Computed values

At the SevenNet-l3i5 (machine-learned potential) level, CeCuO₃ (R3̄c) shows a cell volume (hexagonal axes, Z = 6) of 352.2 Å³. According to DFT (PBEsol), AuGa (P-6m2) has a unit cell volume (2 atoms) of 37.34 Å³ and a volume per atom of 18.67 Å³.